1. Cd$_{6}$S$_{5}$Se [Cm]: DFT-LDA reciprocal of the direction-averaged inverse hole effective mass 0.275 m0
2. COTe [R3m], at 2 gigapascals: rVV10 reciprocal of the direction-averaged inverse hole effective mass 1.121 m0
3. FrKTiCl6 [F-43m]: DFT (PBEsol) (remark: doubtful) reciprocal of the direction-averaged inverse hole effective mass 1.826 m0
4. H$_{2}$InCl$_{5}$ [P1], with the lattice vectors of H$_{2}$GaCl$_{5}$: GAM (remark: doubtful) reciprocal of the direction-averaged inverse hole effective mass 2.297 m0
5. MgCu2F12 [P-4m2]: rev-vdW-DF2 (remark: doubtful) reciprocal of the direction-averaged inverse hole effective mass 2.174 m0
6. RbMgCrCl$_{6}$ [P312], with the lattice vectors of RbMgCrBr$_{6}$: r2SCAN meta-GGA (remark: doubtful) reciprocal of the direction-averaged inverse hole effective mass 5.986 m0
7. CaMgMo$_{2}$N$_{6}$ [P1], (010) biaxial strain, ε$_{∥}$ = +2%, ε$_{⊥}$ = 0: DFT (PBEsol) (remark: doubtful: it relaxed to a cell whose proportions differ from the given one's by over 8%) reciprocal of the direction-averaged inverse hole effective mass 1.028 m0, strain-induced change in total energy 7.433 meV/atom, mean in-plane stress σ$_{∥}$ (positive = tensile) 4.443 GPa
8. delafossite YCuO$_{2}$ [R-3m]: DFT (PBEsol) (remark: doubtful) reciprocal of the direction-averaged inverse hole effective mass 1.606 m0
9. In$_{4}$AlP$_{3}$Sb$_{2}$ [I-4m2]: DFT (PBEsol) (remark: doubtful: the gap is so narrow that the bands may be inverted) reciprocal of the direction-averaged inverse hole effective mass 0.064 m0
10. C12H30I4N2 [C2/m], at 1.5 GPa: HLE17 (remark: doubtful) reciprocal of the direction-averaged inverse hole effective mass 5.237 m0
11. β-PbO [Pbcm], -0.8% strain applied along the [001] axis: rev-vdW-DF2 reciprocal of the direction-averaged inverse hole effective mass 2.368 m0, strain-induced change in total energy 0.300 meV/atom, σ$_{uniaxial}$ (tensile > 0) -0.624 GPa
12. monoclinic CaC$_{2}$-III: MS2 reciprocal of the direction-averaged inverse hole effective mass 1.417 m0
13. CO$_{2}$ [C2/c]: r2SCAN+D3(BJ) (remark: doubtful) reciprocal of the direction-averaged inverse hole effective mass 3.316 m0
14. In2SSe2 [Cc]: DFT (PBEsol) reciprocal of the direction-averaged inverse hole effective mass 0.393 m0, Voigt–Reuss–Hill shear modulus 13.69 GPa, Young's modulus (Voigt–Reuss–Hill average) 34.41 GPa, Poisson's ratio (Hill) 0.257, polycrystalline longitudinal sound velocity 2.895 km s⁻¹
15. RbZnGaBr$_{6}$ [P312]: r2SCAN+D3(BJ)+SOC (remark: doubtful) reciprocal of the direction-averaged inverse hole effective mass 1.819 m0
16. KSr$_{2}$InBr$_{6}$ [R3]: r2SCAN meta-GGA reciprocal of the direction-averaged inverse hole effective mass 5.462 m0